Computed values

r2SCAN predicts that Cu4Zn4Ga [I4/mmm] has a Cu 3d PDOS at EF (states/eV/Cu atom) of 0.069, a Zn 3d PDOS at EF (states/eV/Zn atom) of 0.007, a Ga 4s PDOS at EF (states/eV/Ga atom) of 0.057 and a Ga 4p PDOS at EF (states/eV/Ga atom) of 0.43. WC gives Hf2Ti2Al3 [P6/mmm] (+3% uniaxial strain along [1-100]) a density of states N(E) averaged over approximately EF ± 0.2 eV of 0.516 states/eV per atom. HSE06 + spin-orbit coupling gives electrons in rhombohedral InSbTe2 [No. 160] a (PF/τ)_max (600 K, abs(S) ≥ 100 μV/K) of 50 ×10¹⁰ W/(m K² s). HSE06+D3 gives C6Cl4O2 [P21/c] (+1.5% biaxial strain in the (001) plane, other dimensions held) (remark: doubtful) a me* of 4.89 m₀. r2SCAN gives the O 1s core level of antiperovskite SnCa3O [No. 221] (reference: IrO2, in space group 136) a BE relative to the VBM of 530.47 eV, a XPS chemical shift of 0.47 eV, a core-level binding energy shift due to initial-state effects of -0.41 eV and a final-state contribution to the core-level shift of 0.88 eV. r2SCAN gives NaBS2 [R-3c] an electron Fröhlich parameter αe of 5.53, a hole Fröhlich coupling constant of 3.58, a polaronic binding energy of a hole of 92 meV, a hole polaron effective mass of 2.0 m₀ and an effective LO phonon energy ħω_LO of 25 meV. r2SCAN gives tetragonal RuNiZr2Sb2 [No. 122] a band center of the strongest IR absorption of 216 cm⁻¹, an intensity of the strongest infrared line of 761 km/mol, a total infrared intensity of 2559 km/mol and an ωLO,max of 261 cm⁻¹. r2SCAN with HSE06 band edges gives Va_O in monoclinic Sb3O4F [No. 14] (4e site at (0.38, 0.17, 0.53), most favorable growth conditions for the defect) (remark: further charges may be stable) a defect formation energy ΔHD,q (q = +2, EF = EV) of -2.09 eV, a defect formation energy ΔHD,q (q = +1, EF = EV) of -0.29 eV, a defect formation energy ΔHD,q (q = 0, EF = EV) of 1.50 eV, a defect formation energy ΔHD,q (q = -1, EF = EV) of 4.76 eV and a defect formation energy ΔHD,q (q = -2, EF = EV) of 7.68 eV.